CuFe5 [#65] by r2SCAN meta-GGA → ΔE_f 0.08 eV/atom
film of PtSb(10-11) [P63/mmc] on TiN(100) [Fm-3m] by r2SCAN+rVV10 → work of separation per unit area 2.02 J m⁻², shortest film–substrate distance 2.05 Å, Φ(PtSb) − Φ(TiN) 2.15 eV
CaMnO8Se2 [#148] by HSE06 hybrid DFT → computed smallest direct gap 4.12 eV
AuMnTe2 [#11] by r2SCAN+rVV10 → manganese 3d density of states at the Fermi energy per eV per manganese atom 0.20, gold 5d density of states at the Fermi energy per eV per gold atom 0.066, tellurium 5s density of states at the Fermi energy per eV per tellurium atom 0.015, tellurium 5p density of states at the Fermi energy per eV per tellurium atom 0.42
Al2Cl6I2Mn [#12] by r2SCAN+U+rVV10 → volume 31.4 Å³/atom
Sr2Cu3O5 [Cmmm] by HSE06 hybrid DFT → magnitude of the largest Cu magnetic moment within atomic spheres 0.67 μB
BrCLiO2 [#59] by r2SCAN meta-GGA → r²SCAN bandgap excluding SOC 4.95 eV
C11H8BrNO3 [#2] by HSE06 hybrid DFT → computed smallest direct gap 2.60 eV, computed E_g^SOC 2.59 eV
SrTaP2O8 [C2/m] by PET-OMAD-S (machine-learned potential) → volume 13.6 Å³/atom
InO12P2STa [#9], Ta_i by DD-RSH-CAM → trap level E_t − E_v (-1/0) 6.95 eV, trap depth E_c − E_t (-1/0) 0.62 eV
Hf2Se3 [P21/m] by r2SCAN meta-GGA → C46 13.7 GPa
Sn2Ta3Ti3 [#155] by r2SCAN meta-GGA → logarithmic derivative of the magnetic moment with respect to volume 3.02, bulk modulus B 147 GPa
(101) CsCuGe4K2 surface [#62] by r2SCAN meta-GGA → surface formation energy 0.35 J m⁻²
film of V3Sb(100) [Pm-3n] on Ni2Si(001) [Pnma] by r2SCAN+rVV10 → work of separation per unit area 4.22 J m⁻², shortest film–substrate distance 2.40 Å, Φ(V3Sb) − Φ(Ni2Si) -0.99 eV
Rh3Sb [#221] by r2SCAN meta-GGA → L* 86, CIELAB red-green coordinate a* 0.00, CIE 1976 b* coordinate -1, C*_ab 1
Tl4PoCl2 [I-42d] by r2SCAN+rVV10 → formation energy relative to the convex hull 22 meV/atom, E_coh per atom 2.84 eV/atom, density ρ 8.11 g cm⁻³, ΔE_f with SOC -0.690 eV/atom
CeCr2IO8 [#65] by r2SCAN meta-GGA → first-neighbor distance r(Cr–O) 1.96 Å, first-neighbor distance r(I–O) 1.98 Å, first-neighbor distance r(Ce–O) 2.14 Å
wurtzite gallium nitride [#186], migration of the hydrogen interstitial, charge state +1 by r2SCAN meta-GGA → E_m in the (0 0 1) plane 1.02 eV, activation barrier for 3D migration (upper bound) 1.15 eV
Fe2O7PV [#8] by r2SCAN+U → effective density of states in the valence band at room temperature 2.3e+20 cm^-3, ΔE to next VB (same spin) 0.32 eV, depth of the opposite-spin valence-band top below the VBM 1.16 eV
Ac2BiRb3S6 [#12], N_S, Wyckoff 8j, x = 0.23, y = 0.34, z = 0.71 by HSE06 hybrid DFT → trap level E_t − E_v (+2/+3) 0.59 eV, trap depth E_c − E_t (+2/+3) 3.17 eV
Cu2MgSnTe4 [I-42m], Li on Mg's site by r2SCAN+rVV10 with HSE06 band edges → trap level E_t − E_v (-1/0) 0.06 eV, trap depth E_c − E_t (-1/0) 0.88 eV
Ag2HgSnTe4 [I-42m] by HSE06 hybrid DFT → computed E_gap 0.27 eV
Y2Pd2O5 [P42/m] by DFT (PBEsol) → single-crystal elastic constant C33 334.0 GPa, single-crystal elastic constant C44 34.68 GPa, highest Gamma-point phonon wavenumber of the calculated cell 609.2 cm⁻¹, Poisson's ratio ν_H in the Hill approximation 0.355, longitudinal sound speed in the polycrystalline material 5.651 km s⁻¹, transverse sound velocity v_t of the polycrystalline aggregate 2.680 km s⁻¹
YAlSi [P-62m] by HSE06 hybrid DFT → D(E) averaged from about 0.2 eV below to about 0.2 eV above E_F 0.248 states/eV per atom